TlVBr2F [P4/mmm, no. 123] was studied in hybrid DFT (HSE06), where its calculated minimum direct energy gap equals 2.06 eV and its calculated fundamental gap including spin–orbit effects equals 1.75 eV. La10S19 [P42/n, no. 86] was studied in hybrid DFT (HSE06), where its calculated minimum direct energy gap equals 1.39 eV and its calculated fundamental gap including spin–orbit effects equals 1.39 eV. Within hybrid DFT (HSE06), C7H9AuCl2N [C2/m, no. 12] is found to have a calculated minimum direct energy gap of 2.41 eV, a calculated fundamental gap including spin–orbit effects of 2.28 eV and a calculated SOC-corrected minimum direct gap of 2.34 eV. C14H16O4Se [C2/c, no. 15] was studied in r2SCAN+rVV10, where its calculated minimum direct energy gap equals 3.79 eV. Within hybrid DFT (HSE06), LiBeP [P63mc, no. 186] is found to have a calculated minimum direct energy gap of 2.57 eV. Within hybrid DFT (HSE06), CsBS3O11 [P21/c, no. 14] is found to have a calculated minimum direct energy gap of 7.94 eV and a calculated fundamental gap including spin–orbit effects of 7.94 eV. Within hybrid DFT (HSE06), C7H10O5 [P21, no. 4] is found to have a calculated minimum direct energy gap of 5.97 eV and a calculated fundamental gap including spin–orbit effects of 5.96 eV. Within HSEsol, Tl2Hg4AlBr3Cl6 [P1, no. 1] is found to have a calculated minimum direct energy gap of 3.97 eV, a calculated fundamental gap including spin–orbit effects of 3.83 eV, a crystal density of 5.42 g cm⁻³ and a signed distance to the hull of all other phases (positive above) of 31 meV atom⁻¹. Within DFT (r2SCAN), RbLi3Cd4F12 [Im-3, no. 204] is found to have a calculated minimum direct energy gap of 4.36 eV. Within hybrid DFT (HSE06), Na5MnZr2F15 [Cmcm, no. 63] is found to have a calculated minimum direct energy gap of 5.55 eV. K3NdPm2Te6 [C2/m, no. 12] was studied in hybrid DFT (HSE06) (remark: 4f levels left out), where its calculated minimum direct energy gap equals 2.45 eV, its calculated fundamental gap including spin–orbit effects equals 1.57 eV and its calculated SOC-corrected minimum direct gap equals 2.33 eV. Gd3AlS6 [Cmc21] was studied in hybrid DFT (HSE06), where its calculated minimum direct energy gap equals 3.13 eV and its calculated fundamental gap including spin–orbit effects equals 3.10 eV. Within hybrid DFT (HSE06), Ce2NBr3 [I41/a, no. 88] is found to have a calculated minimum direct energy gap of 3.81 eV. Na2TlCrF8 [Cmmm] was studied in hybrid DFT (HSE06), where its calculated minimum direct energy gap equals 3.37 eV and its calculated fundamental gap including spin–orbit effects equals 3.30 eV. Within DFT (r2SCAN), HoAgSe2 [I41md, no. 109] (remark: 4f levels left out) is found to have a calculated minimum direct energy gap of 2.11 eV. Within hybrid DFT (HSE06), Ac2MnPuS6 [R-3, no. 148] is found to have a calculated minimum direct energy gap of 1.44 eV. PbNp(PO4)2 [R-3, no. 148] was studied in DFT (r2SCAN), where its calculated minimum direct energy gap equals 1.95 eV and its calculated fundamental gap including spin–orbit effects equals 1.79 eV. Within hybrid DFT (HSE06), DyCl3 [Cmcm, no. 63] (remark: 4f levels left out) is found to have a calculated minimum direct energy gap of 4.96 eV. (NF3)(CF4) [P21/m, no. 11] was studied in hybrid DFT (HSE06), where its calculated minimum direct energy gap equals 9.17 eV. Within hybrid DFT (HSE06), ZnGa2Te2S2 [C2] is found to have a calculated minimum direct energy gap of 1.82 eV, a calculated fundamental gap including spin–orbit effects of 1.67 eV and a calculated SOC-corrected minimum direct gap of 1.77 eV. Within r2SCAN+U+rVV10, CuBrCl [Cm] is found to have a calculated minimum direct energy gap of 1.17 eV. Within hybrid DFT (HSE06), BaAcPSe [R3m, no. 160] is found to have a calculated minimum direct energy gap of 1.65 eV, a calculated fundamental gap including spin–orbit effects of 1.51 eV and a calculated SOC-corrected minimum direct gap of 1.57 eV. Hf2Co2SnTe [P-4m2, no. 115] was studied in hybrid DFT (HSE06), where its calculated minimum direct energy gap equals 1.34 eV. CaYO2Cl [C2/m] was studied in DFT (r2SCAN), where its calculated minimum direct energy gap equals 4.68 eV. Within r2SCAN0, marcasite-type OsSb2 is found to have a calculated minimum direct energy gap of 2.24 eV. RhO(OH) [Pmn21, no. 31] was studied in hybrid DFT (HSE06), where its calculated minimum direct energy gap equals 3.20 eV and its calculated fundamental gap including spin–orbit effects equals 2.74 eV. Within hybrid DFT (HSE06), CuTaS2 [P63mc, no. 186] is found to have a calculated minimum direct energy gap of 1.53 eV, a calculated fundamental gap including spin–orbit effects of 0.24 eV and a calculated SOC-corrected minimum direct gap of 1.38 eV. MgIn2S4 [Imma] (on the r2SCAN structure) was studied in r2SCANh, where its calculated minimum direct energy gap equals 2.09 eV. antifluorite Na2S was studied in hybrid DFT (HSE06), where its calculated minimum direct energy gap equals 3.47 eV. Within hybrid DFT (HSE06), Ba2Ta2O7 [Cmcm, no. 63] is found to have a calculated minimum direct energy gap of 4.42 eV. Within hybrid DFT (HSE06), CaThP2 [R-3m, no. 166] is found to have a calculated minimum direct energy gap of 1.29 eV, a calculated fundamental gap including spin–orbit effects of 0.77 eV and a calculated SOC-corrected minimum direct gap of 1.18 eV. Within hybrid DFT (HSE06), Ca2YVO6 [P21/c] is found to have a calculated minimum direct energy gap of 3.23 eV and a calculated fundamental gap including spin–orbit effects of 3.21 eV.